## BaCaAl4Se4Te4 in C222
mBEEF results
cell volume V (28 atoms): 891.4 Å³